{"compound": "CaMn2N2", "space_group": "No. 164", "method": "r2SCAN", "crystal density [g/cm3]": 4.68, "cohesive energy of the solid [eV/atom]": 4.36}
{"compound": "CaCu4P2", "space_group": "R-3m", "method": "r²SCAN+rVV10", "crystal density [g/cm3]": 5.81, "energy above the lowest-energy combination of other phases [meV/atom]": 41, "cohesive energy of the solid [eV/atom]": 4.17, "DOS at E_F [per eV per atom]": 0.19}